{"compound": "Ni5Ge2B", "space_group": "I4/mcm", "method": "PBE", "unit-cell volume (32 atoms) [Å³]": 358.1}
{"compound": "BaAuIn₂Ge", "space_group": "Fmm2, No. 42", "method": "PBEsol", "cell volume V (20 atoms) [Å³]": 503.4}